PBEsol predicts that CdHgSe2 (P3m1) has a conventional cell volume of 114.2 Å³ and a number of atoms in the cell of 4. r2SCAN predicts that BaSrSc2Te6 (Cm) has a conventional cell volume of 757.5 Å³ and a number of formula units Z of 2. r2SCAN predicts that hexagonal Pd$_{2}$Si$_{3}$ (P6$_{3}$/mmc) has a conventional cell volume of 157.4 Å³ and a number of atoms in the cell of 10. HSE06 gives orthorhombic W$_{3}$Rh$_{5}$ (Amm2) a conventional cell volume (16 atoms) of 226.5 Å³ and a volume per atom of 14.15 Å³. r2SCAN predicts that cubic La$_{12}$PdGa$_{3}$ (Im$\bar{3}$m) has a conventional cell volume of 954.6 Å³, a number of atoms in the cell of 32 and a volume per atom of 29.83 Å³. r2SCAN gives MnNi (P4/mmm) a conventional cell volume (2 atoms) of 24.92 Å³. PBEsol predicts that tetragonal TiAu$_{2}$In (P4/mmm) has a conventional cell volume (Z = 1) of 71.76 Å³. r2SCAN predicts that orthorhombic CdSnPAs (I2$_{1}$2$_{1}$2$_{1}$) has a conventional cell volume of 430.6 Å³, a number of formula units Z of 4 and a volume per atom of 26.91 Å³. PBEsol gives PdNi2Ag2In (P3m1) a conventional cell volume (6 atoms) of 88.06 Å³. r2SCAN+SOC gives cubic NiAlGe (F$\bar{4}$3m) a conventional cell volume of 174.7 Å³ and a number of atoms in the cell of 12. PET-MAD-S 1.6 (machine-learned potential) gives monoclinic VW$_{2}$MoSi$_{8}$ (P2/m) a conventional cell volume of 157.1 Å³ and a number of formula units Z of 1. r2SCAN+rVV10 predicts that trigonal LiBiTeO$_{6}$ (P312) has a conventional cell volume (9 atoms) of 113.9 Å³. LDA gives A15 Mo3Si (Pm-3n) a conventional cell volume (8 atoms) of 112.8 Å³. MS1 predicts that monoclinic Ca$_{2}$LaInSe$_{2}$S$_{2}$ (P2/m) has a conventional cell volume of 219.7 Å³ and a number of atoms in the cell of 8. PET-OMat-S (machine-learned potential) predicts that monoclinic Co$_{4}$Pd$_{3}$Ni$_{2}$ (C2/m) has a conventional cell volume of 224.3 Å³ and a number of atoms in the cell of 18. MACE-MPA-0 (machine-learned potential) predicts that CaMgF4 (C2/c) has a conventional cell volume of 309.8 Å³, a number of atoms in the cell of 24 and a volume per atom of 12.91 Å³. r2SCAN gives trigonal LaHfO (P$\bar{3}$) a conventional cell volume of 1427 Å³ and a number of atoms in the cell of 72. rev-vdW-DF2 gives rhombohedral silver (R$\bar{3}$m) a conventional cell volume (hexagonal axes, 9 atoms) of 157.5 Å³. r2SCAN+U predicts that tetragonal KCoO$_{2}$ (I$\bar{4}$2d) has a conventional cell volume of 236.3 Å³ and a number of atoms in the cell of 16. r2SCAN gives orthorhombic TlAgTiTe$_{3}$ (Cmcm) a conventional cell volume (Z = 4) of 683.8 Å³. PBEsol predicts that GaAl5P6 (P3m1) has a conventional cell volume (Z = 1) of 245.0 Å³. PET-MAD-S 1.6 (machine-learned potential) gives trigonal magnesium oxide (P3m1) a conventional cell volume (Z = 6) of 142.4 Å³ and a volume per atom of 11.87 Å³. PBE+D4 gives tetragonal K$_{5}$BaSrSb$_{3}$ (I$\bar{4}$m2) a conventional cell volume (Z = 2) of 868.8 Å³. EAM (force field) gives trigonal Ti$_{2}$Ni$_{3}$Cu (P$\bar{3}$m1) a conventional cell volume of 80.65 Å³, a number of formula units Z of 1 and a volume per atom of 13.44 Å³.